First-principles data

r2SCAN+U gives the calcium bismuth iron oxide Ca<sub>2</sub>BiFeO<sub>6</sub> [C2/m] an oxygen 2p occupation number per atom of 5.2 and a centroid of the occupied O 2p PDOS (E<sub>VBM</sub> = 0) of -2.38 eV.

r2SCAN+rVV10 with HSE06 band edges gives LaFeO<sub>3</sub>(110) [Pnma] covered by GeO<sub>2</sub>(10-10) [P3<sub>1</sub>21] a valence-band edge of GeO<sub>2</sub> above that of LaFeO<sub>3</sub> of -2.04 eV and a conduction-band edge of GeO<sub>2</sub> above that of LaFeO<sub>3</sub> of -0.262 eV.

r2SCAN+rVV10 with HSE06 band edges gives Cu<sub>2</sub>O(110) [Pn-3m] covered by ZnS(110) [F-43m] (remark: this method missed its lab check) a valence-band edge of ZnS above that of Cu<sub>2</sub>O of -1.18 eV and a conduction-band edge of ZnS above that of Cu<sub>2</sub>O of 0.27 eV.

r2SCAN shifted to the HSE06 gap predicts that KNaCmTaO<sub>5</sub> [P4/nmm] has a RI (long-wavelength limit) of 1.86, an optical dielectric constant of 3.46, a real part of the complex refractive index at 589 nm of 1.89, a zero-frequency electronic birefringence Δn(0) of 0.011, an optical birefringence at 589 nm of 0.014 and an Abbe number of 42.

DFT-r2SCAN predicts that the Mg-Ni-Ga compound Mg<sub>2</sub>NiGa<sub>3</sub> [Cmcm] has a nearest-neighbour bond length d(Ni–Ga) of 2.47 Å and a nearest-neighbour bond length d(Mg–Ga) of 2.85 Å.

DFT-r2SCAN predicts that the Ca-Pt compound Ca<sub>5</sub>Pt<sub>3</sub> [I4/mcm] has a total magnetic moment per atom of 0.00 μB per atom.

DFT-r2SCAN gives the calcium vanadium oxide Ca<sub>5</sub>VO<sub>6</sub> [C2/m] (under uniaxial strain of +2% in the [010] direction, other dimensions fixed) (remark: not the ground state) a maximum local spin moment of 2.418 μ_B, a strain energy of 3.658 meV/atom and a uniaxial tensile stress (negative in compression) of 4.427 GPa.

r2SCAN+rVV10 gives SrPtTe [P63/mmc] a fraction of incident sunlight absorbed by an opaque specimen of 62 %, a luminous transmittance of a 10 nm thick film of 29 %, a width of the hyperbolic region of 0.00 eV and an average imaginary part of the interband relative permittivity (800–2500 nm) of 8.1.

r2SCAN+rVV10 shifted to the HSE06 gap gives C<sub>12</sub>H<sub>16</sub>O<sub>2</sub> [P2<sub>1</sub>/c] a RI (long-wavelength limit) of 1.65, an optical dielectric constant of 2.71, a real part of the complex refractive index at 589 nm of 1.66, a zero-frequency electronic birefringence Δn(0) of 0.038, an optical birefringence at 589 nm of 0.040 and an Abbe number of 58.

r2SCAN+rVV10 gives amorphous Hf62La38 oxide (remark: a learned potential made the glass) a material density of 8.075 g/cm^3, a Young's modulus (Y) of 109.067 GPa, a cation coordination number (mean) of 6.464, a mean bond distance of 2.261 Å and an E<sub>form</sub> of -3.756 eV per atom.

DFT-r2SCAN gives the Ti-Nb-In compound TiNb<sub>2</sub>In [P4/mmm] (remark: elastically unstable) an elastic constant C<sub>11</sub> of 151 GPa, an elastic constant C<sub>12</sub> of 199 GPa, an elastic constant C<sub>13</sub> of 89.9 GPa, an elastic constant C<sub>33</sub> of 247 GPa, an elastic constant C<sub>44</sub> of 70.2 GPa and an elastic constant C<sub>66</sub> of 114 GPa.

HISS predicts that the Sr-Pt-Au compound Sr<sub>4</sub>PtAu [P4/mmm] has a calculated band gap of 0.00 eV.

DFT-r2SCAN gives the chromium platinum boride Cr<sub>3</sub>PtB<sub>3</sub> [Cmcm] a density of states at the Fermi energy of 0.32 per eV per atom.

r2SCAN+U predicts that the magnesium molybdenum oxide Mg<sub>2</sub>MoO<sub>4</sub> [P4<sub>1</sub>22] has an E(VB) − E(VB−1) in the spin channel of the valence-band maximum of 0.00 eV.

r2SCAN+rVV10 predicts that C6H8GdNO9S [P-1] has a calculated smallest direct gap of 3.24 eV.

r2SCAN+U predicts that the silver cobalt iridium oxide AgCoIrO<sub>6</sub> [P-31c] has a total magnetic moment per atom of 0.00 μB per atom.

r2SCAN+rVV10 predicts that C7H4BrF2NO [P212121] has an electron density-of-states effective mass of 5.4 m₀, a CB effective density of states at 300 K of 3.1e+20 per cm³, an energy separation between the two lowest conduction bands of 0.00 eV, a hole effective mass m<sub>h</sub>* of 11 m₀, a valence-band density-of-states effective mass of 16 m₀ and an effective valence band density of states (300 K) of 1.6e+21 per cm³.

DFT-HSE06 predicts that VIr2Rh [P4/mmm] (-2% biaxial strain in the (110) plane) has a lowest zone-center optical phonon frequency (negative if imaginary) of 116.8 cm⁻¹.

DFT-r2SCAN predicts that the magnesium mercury zinc antimonide Mg<sub>2</sub>HgZnSb<sub>4</sub> [Pc] has a formation energy with respect to competing phases of 68 meV/atom.

PET-MAD-S 1.6 (machine-learned potential) predicts that In2PbCl6 [R3] has a lowest zone-center optical phonon frequency (negative if imaginary) of 31.70 cm⁻¹.

r2SCAN+U predicts that MgNiSi2O6 [P21/c] has a volume of 10.3 Å³/atom.

DFT-HSE06 predicts that C14H8Cl2 [P-1] has a calculated smallest direct gap of 2.35 eV and a calculated E<sub>g</sub> (with SOC) of 2.26 eV.

HSE06 with spin–orbit coupling predicts that electrons in MgCd4O5 [I4/m] has a S at carrier concentration 1e+18 cm⁻³ and T = 300 K of -288 μV K⁻¹, a S at carrier concentration 1e+19 cm⁻³ and T = 300 K of -117 μV K⁻¹ and a S at carrier concentration 1e+20 cm⁻³ and T = 300 K of -30 μV K⁻¹.

DFT-PBEsol gives HfZrGe2O8 [Cm] (at 15 GPa) a total (electronic + ionic) dielectric constant of 11.4.